Computed values

crystal & space group & system & theory & result & experiment \\
\hline
In4GaAs3Sb2 & R3m, #160 & - & PBEsol & lowest zone-center optical phonon frequency (negative if imaginary) 26.57 cm-1 & - \\
Si3Ge11 & R3m, #160 & - & r2SCAN & lowest zone-center optical phonon frequency (negative if imaginary) 41.56 cm-1; average lattice thermal conductivity at room temperature 41.69 W/(m K); κL (⊥ c, 300 K) 47.31 W/(m K); lattice thermal conductivity κL along c at room temperature 30.45 W/(m K); lattice thermal conductivity (κxx + κyy + κzz)/3 at room temperature with one isotope per element 48.44 W/(m K) & - \\
AsOF & P-1, #2 & - & SevenNet-l3i5+D3(BJ) (machine-learned potential) & lowest zone-center optical phonon frequency (negative if imaginary) 83.47 cm-1 & - \\
Au5Pt & C2/m, #12 & - & r2SCAN & lowest zone-center optical phonon frequency (negative if imaginary) 57.86 cm-1 & - \\
AlZnPt3Ca & P2/m, #10 & - & vdW-DF & lowest zone-center optical phonon frequency (negative if imaginary) 50.76 cm-1 & - \\
AlIrZrMg & F-43m, #216 & - & HSE06 & lowest zone-center optical phonon frequency (negative if imaginary) 153.1 cm-1 & - \\
NiPtS4 & C2/m, #12 & - & optB88-vdW & lowest zone-center optical phonon frequency (negative if imaginary) 138.9 cm-1 & - \\
Sn3S2Se2Te2 & P3m1 & on the lattice of Pt3S2Se2Te2 & rVV10 & lowest zone-center optical phonon frequency (negative if imaginary) 38.86 cm-1 & - \\
GaIn3Sc2N6 & C2/m, #12 & - & r2SCAN & lowest zone-center optical phonon frequency (negative if imaginary) 94.04 cm-1 & - \\
GaHf2N & P6_3/mmc, #194 & - & HISS & lowest zone-center optical phonon frequency (negative if imaginary) 61.99 cm-1 & - \\
Mg2SiO4 & P-3m1, #164 & +1% (0001) biaxial strain & PBEsol & lowest zone-center optical phonon frequency (negative if imaginary) 149.1 cm-1; average lattice thermal conductivity at room temperature 6.733 W/(m K); κL (⊥ c, 300 K) 4.456 W/(m K); lattice thermal conductivity κL along c at room temperature 11.29 W/(m K); lattice thermal conductivity (κxx + κyy + κzz)/3 at room temperature with one isotope per element 6.838 W/(m K) & unstrained Mg2SiO4 (forsterite, Pnma): thermal conductivity 5.12 W/(m K) (average over directions), thermal conductivity 5.12 W/(m K) \\
L12 Ni3Sn & Pm-3m & +1.6% uniaxial strain along [001], other dimensions held & r2SCAN & lowest zone-center optical phonon frequency (negative if imaginary) 138.3 cm-1 & - \\
Al2Ru & I4/mmm, #139 & under uniaxial strain of +0.75% in the [001] direction & PBEsol & lowest zone-center optical phonon frequency (negative if imaginary) 248.0 cm-1 & - \\
MgBa2S2Br2 & I4/mmm, #139 & - & PBEsol & lowest zone-center optical phonon frequency (negative if imaginary) 47.37 cm-1; direction-averaged optical dielectric constant 4.454; n_avg (long-wavelength limit, mean over directions) 2.110; double refraction (ne − no) -0.025 & - \\
NbBiFe2O6 & R3, #146 & - & r2SCAN+rVV10 & lowest zone-center optical phonon frequency (negative if imaginary) -104.0 cm-1 & - \\
Zn4Cd3Se7 & R3m, #160 & +2% equibiaxial strain in (0001), other strain components zero & PBEsol & lowest zone-center optical phonon frequency (negative if imaginary) 22.53 cm-1 & - \\